DFT results

Calculations on I-43d Sc4C3(100) on Fm-3m YN(100) with r²SCAN+rVV10 with HSE06 band edges yield a valence-band offset (Sc4C3 minus YN) of 1.71 eV and a conduction-band offset (Sc4C3 minus YN) of 1.62 eV. With r2SCAN, we obtain for RuZn2 [I41/amd] a mean local plus induced spin moment per Ru atom of 0.95 μB. With r²SCAN with HSE06 band edges, we obtain for a gallium-on-aluminum antisite defect in GaAl3N4 (gallium aluminum nitride) [#8] (site 2a at 0.75 0 0.08, in the growth that favours it most) a midgap formation energy of 0.07 eV. With r2SCAN, we obtain for intermetallic TiMnPt6 [#123] a modulus of rigidity of 103 GPa, an E-modulus of 270 GPa, a Poisson ratio (ν) of 0.31, a density ρ of 17.6 g/cm³, a bulk modulus under hydrostatic loading of 241 GPa and an elastic anisotropy (universal index) of 0.28. With r2SCAN, we obtain for Cu5Bi2B4O14 [#2] an effective mass of electrons of 15.00 mₑ. With r2SCAN, we obtain for SrPt4B4 (strontium platinum boride) [#87] a dNN(Pt–B) of 2.08 angstrom and a dNN(Sr–B) of 3.24 angstrom. With r²SCAN+rVV10, we obtain for the random-alloy phase of Pb0.5La0.5S [#225] a ΔHf of -1.5 eV atom⁻¹. With r²SCAN+rVV10, we obtain for Tl2TeBr4 [#139] a mean atomic volume of 35 Å3/atom.